At the r2SCAN meta-GGA level, monoclinic Nb2FeSi2 (space group C2/m, #12) shows an elastic constant C44 of 135 GPa, an elastic constant C55 of 122 GPa, an elastic constant C66 of 137 GPa, an elastic constant C15 of 5.2 GPa, an elastic constant C25 of 0.2 GPa and an elastic constant C35 of 15.3 GPa.
At the r2SCAN meta-GGA level, cubic VW2Mo (space group F-43m, #216) shows an elastic constant C11 of 486 GPa, an elastic constant C12 of 176 GPa and an elastic constant C44 of 102 GPa.
According to r2SCAN meta-GGA, cubic Sr2HfSnO6 (space group Fm-3m, #225) has an elastic constant C11 of 338 GPa, an elastic constant C12 of 88.7 GPa and an elastic constant C44 of 89.2 GPa.
At the r2SCAN meta-GGA level, orthorhombic Lu2Ni2In (space group Cmmm, #65) shows an elastic constant C11 of 124 GPa, an elastic constant C12 of 76.6 GPa, an elastic constant C13 of 80.3 GPa, an elastic constant C22 of 158 GPa, an elastic constant C23 of 55.8 GPa and an elastic constant C33 of 123 GPa.
According to r2SCAN meta-GGA, monoclinic Sc6O5N (space group C2/m, #12) has an elastic constant C11 of 355 GPa, an elastic constant C12 of 105 GPa, an elastic constant C13 of 118 GPa, an elastic constant C22 of 351 GPa, an elastic constant C23 of 118 GPa and an elastic constant C33 of 335 GPa.
According to r2SCAN meta-GGA, orthorhombic Cu2SiSeS2 (space group Imm2, #44) has an elastic constant C44 of 50.4 GPa, an elastic constant C55 of 45.8 GPa and an elastic constant C66 of 22.7 GPa.
According to r2SCAN meta-GGA, orthorhombic Cu3FeSe4 (space group Pmn21, #31) has an elastic constant C44 of 16.6 GPa, an elastic constant C55 of 15.9 GPa and an elastic constant C66 of 14.5 GPa.
At the r2SCAN meta-GGA level, Ca3Ga2 (space group C2/c) shows an elastic constant C11 of 63.1 GPa, an elastic constant C12 of 22.4 GPa, an elastic constant C13 of 25.3 GPa, an elastic constant C22 of 49.9 GPa, an elastic constant C23 of 23.7 GPa and an elastic constant C33 of 70.5 GPa.
At the r2SCAN meta-GGA level, B2 VRu (space group Pm-3m, #221) shows an elastic constant C11 of 376 GPa, an elastic constant C12 of 187 GPa and an elastic constant C44 of 104 GPa.
At the r2SCAN meta-GGA level, monoclinic Sc4AsTeSe2 (space group P2/m, #10) shows an elastic constant C44 of 62.8 GPa, an elastic constant C55 of 61.7 GPa, an elastic constant C66 of 48.0 GPa, an elastic constant C15 of -18.5 GPa, an elastic constant C25 of 20.0 GPa and an elastic constant C35 of 2.2 GPa.
At the r²SCAN+rVV10 and r²SCAN level, MgCdTe2 (space group Pmn21) shows an elastic constant C11 of 59.0 GPa, an elastic constant C12 of 33.9 GPa, an elastic constant C13 of 28.4 GPa, an elastic constant C22 of 57.4 GPa, an elastic constant C23 of 27.6 GPa and an elastic constant C33 of 67.7 GPa.
According to r²SCAN+rVV10, triclinic GaPSe3S (space group P1, #1) has an elastic constant C45 of -0.6 GPa, an elastic constant C46 of 0.2 GPa and an elastic constant C56 of 1.6 GPa.
According to r2SCAN meta-GGA, tetragonal CaMgSi2P4 (space group I-4, #82) (remark: elastically unstable) has an elastic constant C11 of 151 GPa, an elastic constant C12 of 53.8 GPa, an elastic constant C13 of 52.1 GPa, an elastic constant C33 of 47.3 GPa, an elastic constant C44 of 38.8 GPa and an elastic constant C66 of -2.9 GPa.
According to r²SCAN+U, cubic BaMn3Cr4O12 (space group Im-3, #204) has an elastic constant C11 of 356 GPa, an elastic constant C12 of 139 GPa and an elastic constant C44 of 89.0 GPa.
According to r2SCAN meta-GGA, rhombohedral Li2BaMg2Si2 (space group R-3m, #166) has an elastic constant C11 of 98.0 GPa, an elastic constant C12 of 18.0 GPa, an elastic constant C13 of 11.5 GPa, an elastic constant C33 of 99.7 GPa, an elastic constant C44 of 26.6 GPa and an elastic constant C14 of 4.1 GPa.
At the r2SCAN meta-GGA level, monoclinic Sc6AsP3S2 (space group C2/m, #12) shows an elastic constant C11 of 219 GPa, an elastic constant C12 of 39.5 GPa, an elastic constant C13 of 42.7 GPa, an elastic constant C22 of 192 GPa, an elastic constant C23 of 73.4 GPa and an elastic constant C33 of 186 GPa.
At the r2SCAN meta-GGA level, monoclinic La6ZnAl3 (space group P21/m, #11) shows an elastic constant C46 of 13.0 GPa.
At the r2SCAN meta-GGA level, ZrCrGe2 (space group Pbam) shows an elastic constant C11 of 214 GPa, an elastic constant C12 of 32.6 GPa, an elastic constant C13 of 65.0 GPa, an elastic constant C22 of 202 GPa, an elastic constant C23 of 74.4 GPa and an elastic constant C33 of 256 GPa.
According to r²SCAN+rVV10, monoclinic Sn6Te3SeS2 (space group C2/m, #12) has an elastic constant C11 of 92.6 GPa, an elastic constant C12 of 24.9 GPa, an elastic constant C13 of 39.1 GPa, an elastic constant C22 of 89.1 GPa, an elastic constant C23 of 38.0 GPa and an elastic constant C33 of 73.9 GPa.
At the r2SCAN meta-GGA level, tetragonal CaY4In5 (space group P4/mmm, #123) shows an elastic constant C11 of 65.4 GPa, an elastic constant C12 of 51.6 GPa, an elastic constant C13 of 48.9 GPa, an elastic constant C33 of 68.0 GPa, an elastic constant C44 of 45.2 GPa and an elastic constant C66 of 47.0 GPa.
According to r2SCAN meta-GGA, tetragonal Nb2CuSn (space group P4/mmm, #123) has an elastic constant C11 of 184 GPa, an elastic constant C12 of 184 GPa, an elastic constant C13 of 114 GPa, an elastic constant C33 of 246 GPa, an elastic constant C44 of 102 GPa and an elastic constant C66 of 116 GPa.
At the r2SCAN meta-GGA level, tetragonal MnRh4CuAl2 (space group P4/mmm, #123) shows an elastic constant C11 of 351 GPa, an elastic constant C12 of 99.8 GPa, an elastic constant C13 of 163 GPa, an elastic constant C33 of 291 GPa, an elastic constant C44 of 125 GPa and an elastic constant C66 of 62.8 GPa.
At the r2SCAN meta-GGA level, YAl6 (space group P4/nbm) shows an elastic constant C11 of 125 GPa, an elastic constant C12 of 37.3 GPa, an elastic constant C13 of 41.6 GPa, an elastic constant C33 of 206 GPa, an elastic constant C44 of 50.4 GPa and an elastic constant C66 of 7.3 GPa.
According to r²SCAN+rVV10, triclinic C22H28MnN4O6 (space group P-1, #2) has an elastic constant C45 of 2.1 GPa, an elastic constant C46 of -1.1 GPa and an elastic constant C56 of 0.1 GPa.